{"formula": "PuOF", "sg": "P4/nmm", "xc": "DFT-r2SCAN", "Pugh's ductility index (B/G)": 2.41, "P-wave velocity V_P [km/s]": 4.30, "transverse wave speed c_T [km/s]": 2.22, "mean sound speed [km/s]": 2.49, "Debye temperature θ_D [K]": 300, "κ_min [W m-1 K-1]": 0.80}